First-principles data

Sr3Ge2O7 (I4/mmm)
functional: r2SCAN meta-GGA
averaged Sr self-IFC: 139 N/m
averaged Ge self-IFC: 374 N/m
averaged O self-IFC: 182 N/m

Ba3SrPt (C2/m)
functional: r²SCAN+rVV10
density of states at the Fermi energy: 0.64 per eV per atom

monoclinic Y6GeSe3S2 (#12)
functional: r2SCAN meta-GGA
plasma energy ħω_p: 4.04 eV
RMS Fermi velocity: 6.45 ×10⁵ m/s
ρλ: 20.3 ×10⁻¹⁶ Ω m²
ωp,min: 3.53 eV
plasma frequency along the direction where it is highest: 4.30 eV
ρ0λ along the best axis: 18.2 ×10⁻¹⁶ Ω m²

Hg3Te2Br2 (I213)
functional: r²SCAN+rVV10
B/G: 3.78
longitudinal speed of sound: 1.99 km s⁻¹
transverse wave speed cT: 0.88 km s⁻¹
average sound velocity: 1.00 km s⁻¹
Debye temperature θD: 94 K
lower limit of lattice thermal conductivity: 0.21 W/mK

BiGaS3 (P21/m)
functional: HSE06 hybrid DFT
computed direct band gap: 2.490 eV
hole eff. mass (directional harmonic avg.): 1.497 m_0

monoclinic NiNbO4 (#12), (001) facet, 12.2 Å film
functional: r2SCAN meta-GGA
N(E) within ~0.2 eV of EF: 0.128 states/eV per atom
spin polarization around the Fermi energy: 93.25 %
highest spin magnetic moment among all atomic sites: 1.200 μ_B

chalcopyrite CuGaSe2, on the r2SCAN structure
functional: an optimally tuned hybrid with spin-orbit coupling
computed smallest direct band-gap energy Eg,dir: 1.39 eV
experimental value: band gap = 1.63 eV (chalcopyrite, 298 K)

defect chalcopyrite ZnAl2Te4, (101) facet
functional: r²SCAN+rVV10
remark: may be polar
surface energy σ: 0.52 J m⁻²

trigonal Cr3SeBr7 (#156)
functional: HSE06 hybrid DFT
computed band-gap energy: 2.41 eV

amorphous Ge8Sb8Te84
functional: r²SCAN+rVV10
remark: a learned potential made the glass; its conductivities tend to be high
amorphous limit of thermal conductivity (Cahill–Pohl) at 300 K: 0.23 W/mK
glass-limit thermal conductivity from Cahill's formula for T ≫ ΘD: 0.23 W/mK
longitudinal sound velocity: 2.18 km s⁻¹
transverse sound velocity: 1.16 km s⁻¹

orthorhombic Hf4Ru3Cu (#47)
functional: r2SCAN meta-GGA
interband contribution to ε2 at 3 eV: 14
interband contribution to ε2 at 5 eV: 13

rhombohedral W2(PO4)3 (#148)
functional: r²SCAN+U
mean atoms-in-molecules (AIM) charge on W: 2.88 e
mean atoms-in-molecules (AIM) charge on P: 3.92 e
mean atoms-in-molecules (AIM) charge on O: -1.46 e